Calculated properties

BiAuSnTe3 [P21/m]; r²SCAN+rVV10; field gradient Vzz (Bi) 3.02 ×10²¹ V/m²; field gradient's asymmetry (Bi) 0.52; quadrupole coupling size (Bi) 30.8 MHz; highest NQR line (Bi) 5.02 MHz; field gradient Vzz (Sn) 6.35 ×10²¹ V/m²; field gradient's asymmetry (Sn) 0.64
monoclinic Sr<sub>4</sub>Pd<sub>2</sub>Al<sub>3</sub> [C2/m]; r2SCAN; field gradient Vzz (Pd) 5.65 ×10²¹ V/m²; field gradient's asymmetry (Pd) 0.64; quadrupole coupling size (Pd) 90.1 MHz; highest NQR line (Pd) 25.3 MHz
monoclinic ordered Sr<sub>0.5</sub>Ca<sub>0.5</sub>S<sub>3</sub> [C2]; r2SCAN; field gradient Vzz (Sr) -2.91 ×10²¹ V/m²; field gradient's asymmetry (Sr) 0.55; quadrupole coupling size (Sr) 21.5 MHz; highest NQR line (Sr) 3.49 MHz; field gradient Vzz (Ca) -2.37 ×10²¹ V/m²; field gradient's asymmetry (Ca) 0.36
monoclinic Hf<sub>4</sub>Ru<sub>2</sub>In<sub>5</sub> [P2/m]; r2SCAN; field gradient Vzz (Ru) 7.99 ×10²¹ V/m²; field gradient's asymmetry (Ru) 0.47; quadrupole coupling size (Ru) 88.9 MHz; highest NQR line (Ru) 25.6 MHz
monoclinic Ce<sub>2</sub>TiWN<sub>6</sub> [P2<sub>1</sub>/c]; r2SCAN; field gradient Vzz (Ti) 1.42 ×10²¹ V/m²; field gradient's asymmetry (Ti) 0.69; quadrupole coupling size (Ti) 8.46 MHz; highest NQR line (Ti) 1.72 MHz; field gradient Vzz (W) 8.39 ×10²¹ V/m²; field gradient's asymmetry (W) 0.96
orthorhombic BaBi<sub>2</sub>Ta<sub>2</sub>O<sub>9</sub> [Cmc2<sub>1</sub>]; r2SCAN; field gradient Vzz (Ba) 1.33 ×10²¹ V/m²; field gradient's asymmetry (Ba) 0.74; quadrupole coupling size (Ba) 7.61 MHz; highest NQR line (Ba) 4.14 MHz; field gradient Vzz (Bi) -53.9 ×10²¹ V/m²; field gradient's asymmetry (Bi) 0.34
cubic Er<sub>2</sub>Ni<sub>21</sub>B<sub>6</sub> [Fm-3m]; r2SCAN; field gradient Vzz (Er) 0.00 ×10²¹ V/m²; field gradient Vzz (B) 0.21 ×10²¹ V/m²; field gradient's asymmetry (B) 0.00; quadrupole coupling size (B) 0.207 MHz; highest NQR line (B) 0.104 MHz
hexagonal LaSi<sub>2</sub> [P6/mmm]; r2SCAN; field gradient Vzz (La) -0.59 ×10²¹ V/m²; field gradient's asymmetry (La) 0.00; quadrupole coupling size (La) 2.93 MHz; highest NQR line (La) 0.627 MHz; field gradient Vzz (Si) -3.13 ×10²¹ V/m²; field gradient's asymmetry (Si) 0.00
orthorhombic Zr<sub>2</sub>Pt<sub>4</sub>Al<sub>3</sub> [Cmce]; r2SCAN; field gradient Vzz (Zr) 3.57 ×10²¹ V/m²; field gradient's asymmetry (Zr) 0.69; quadrupole coupling size (Zr) 15.2 MHz; highest NQR line (Zr) 4.24 MHz
monoclinic Tl<sub>2</sub>MnZr<sub>2</sub>Se<sub>6</sub> [C2/m]; r²SCAN+rVV10; field gradient Vzz (Tl) -8.52 ×10²¹ V/m²; field gradient's asymmetry (Tl) 0.28; field gradient Vzz (Mn) -0.58 ×10²¹ V/m²; field gradient's asymmetry (Mn) 0.14; quadrupole coupling size (Mn) 4.61 MHz; highest NQR line (Mn) 1.38 MHz
Y3InN [P63/mmc]; r2SCAN; field gradient Vzz (Y) -6.68 ×10²¹ V/m²; field gradient's asymmetry (Y) 0.95; field gradient Vzz (In) 3.75 ×10²¹ V/m²; field gradient's asymmetry (In) 0.00; quadrupole coupling size (In) 70.0 MHz; highest NQR line (In) 11.7 MHz
tetragonal YV<sub>2</sub>Si<sub>2</sub> [I4/mmm]; r2SCAN; field gradient Vzz (Si) 1.86 ×10²¹ V/m²; field gradient's asymmetry (Si) 0.00
monoclinic AuAsSe [P2<sub>1</sub>/c]; r²SCAN+rVV10; field gradient Vzz (As) 17.2 ×10²¹ V/m²; field gradient's asymmetry (As) 0.59; quadrupole coupling size (As) 129 MHz; highest NQR line (As) 68.3 MHz; field gradient Vzz (Se) -18.6 ×10²¹ V/m²; field gradient's asymmetry (Se) 0.87
hexagonal PrAuPb [P6<sub>3</sub>/mmc]; r2SCAN; field gradient Vzz (Pb) -12.3 ×10²¹ V/m²; field gradient's asymmetry (Pb) 0.00
orthorhombic Cs<sub>3</sub>CuCl<sub>4</sub> [Pmn2<sub>1</sub>]; r²SCAN+rVV10; field gradient Vzz (Cu) 13.3 ×10²¹ V/m²; field gradient's asymmetry (Cu) 0.03; quadrupole coupling size (Cu) 70.5 MHz; highest NQR line (Cu) 35.3 MHz
orthorhombic Ac<sub>2</sub>BrF<sub>5</sub> [Immm]; r2SCAN; field gradient Vzz (Ac) 23.6 ×10²¹ V/m²; field gradient's asymmetry (Ac) 0.39; field gradient Vzz (Br) -10.9 ×10²¹ V/m²; field gradient's asymmetry (Br) 0.25; quadrupole coupling size (Br) 81.1 MHz; highest NQR line (Br) 41.0 MHz
hexagonal YCo<sub>3</sub>Ni<sub>2</sub> [P6/mmm]; r2SCAN; field gradient Vzz (Ni) 0.07 ×10²¹ V/m²; field gradient's asymmetry (Ni) 0.00; quadrupole coupling size (Ni) 0.261 MHz; highest NQR line (Ni) 0.131 MHz
tetragonal YNi<sub>3</sub>Si [P4mm]; r2SCAN; field gradient Vzz (Y) 0.94 ×10²¹ V/m²; field gradient's asymmetry (Y) 0.00; field gradient Vzz (Si) -1.13 ×10²¹ V/m²; field gradient's asymmetry (Si) 0.00
rhombohedral Cs<sub>2</sub>VW<sub>3</sub>O<sub>12</sub> [R-3m]; r²SCAN+U; field gradient Vzz (Cs) 0.83 ×10²¹ V/m²; field gradient's asymmetry (Cs) 0.18; quadrupole coupling size (Cs) 0.069 MHz; highest NQR line (Cs) 0.015 MHz; field gradient Vzz (V) 8.84 ×10²¹ V/m²; field gradient's asymmetry (V) 0.16
rhombohedral CrSbSe<sub>2</sub> [R-3m]; r2SCAN; field gradient Vzz (Cr) 1.12 ×10²¹ V/m²; field gradient's asymmetry (Cr) 0.00; quadrupole coupling size (Cr) 4.06 MHz; highest NQR line (Cr) 2.03 MHz; field gradient Vzz (Sb) 23.0 ×10²¹ V/m²; field gradient's asymmetry (Sb) 0.00
orthorhombic MnFeB<sub>3</sub> [Cmcm]; r2SCAN; field gradient Vzz (Mn) 2.50 ×10²¹ V/m²; field gradient's asymmetry (Mn) 0.08; quadrupole coupling size (Mn) 20.0 MHz; highest NQR line (Mn) 5.98 MHz; field gradient Vzz (Fe) -4.03 ×10²¹ V/m²; field gradient's asymmetry (Fe) 0.49
orthorhombic Tb<sub>3</sub>Cu<sub>4</sub>Ge<sub>4</sub> [Immm]; r2SCAN; field gradient Vzz (Cu) -1.74 ×10²¹ V/m²; field gradient's asymmetry (Cu) 0.72; quadrupole coupling size (Cu) 9.25 MHz; highest NQR line (Cu) 5.02 MHz
monoclinic Rb<sub>3</sub>KSb<sub>2</sub>O<sub>5</sub> [Cm]; r2SCAN; field gradient Vzz (K) 6.20 ×10²¹ V/m²; field gradient's asymmetry (K) 0.17; quadrupole coupling size (K) 9.04 MHz; highest NQR line (K) 4.54 MHz
rhombohedral KTaI<sub>3</sub>Cl<sub>3</sub> [R3m]; r²SCAN+rVV10; field gradient Vzz (Cl) 8.34 ×10²¹ V/m²; field gradient's asymmetry (Cl) 0.36; quadrupole coupling size (Cl) 16.5 MHz; highest NQR line (Cl) 8.41 MHz